Computed values

Crystal & Symmetry & Functional & Result \\
\hline
Ge$_{2}$AsP & P6$_{3}$mc, #186 & HSE06 hybrid DFT & unit cell volume (8 atoms) 203.0 Å³; volume per atom 25.37 Å³ \\
WSeTe & P$\bar{6}$m2, #187 & rev-vdW-DF2 & unit cell volume (6 atoms) 137.5 Å³ \\
cubic Ag$_{2}$MoO$_{4}$ & - & r2SCAN meta-GGA & unit cell volume (56 atoms) 803.6 Å³ \\
MgAl$_{4}$ & I4/m, #87 & DFT-LDA & unit cell volume (Z = 2) 168.3 Å³; volume per atom 16.83 Å³ \\